Crystal  Symmetry  Method  Result
BaRhTeO6  P312  r2SCAN meta-GGA  volume of the unit cell (9 atoms) 138.0 Å³
orthorhombic IrCo6Ag5  Cmmm, No. 65  DFT (PBEsol)  volume of the unit cell 323.0 Å³; number of formula units Z 2; volume per atom 13.46 Å³